Simulation summary

[r2SCAN with HSE06 band edges] γ-O₂Te, iron incorporated on the tellurium sublattice: emission width at 300 K (hole capture at charge -2) = 0.65 eV
[r2SCAN+rVV10] K2Hg3Ge2S8 (C2): field gradient Vzz (K) = -0.48 ×10²¹ V/m², field gradient's asymmetry (K) = 0.79, quadrupole coupling size (K) = 0.703 MHz, highest NQR line (K) = 0.386 MHz, field gradient Vzz (Ge) = -3.62 ×10²¹ V/m², field gradient's asymmetry (Ge) = 0.87
[r²SCAN] Sr4Pt2Ga3 (C2/m): formation energy = -0.67 eV per atom
[GGA-PBEsol] CoCuRuTi₃ (No. 99): lattice constant a = 3.008 Å, lattice constant c = 9.002 Å, density = 7.485 g/cm³, mean distance to the nearest neighbour = 2.588 Å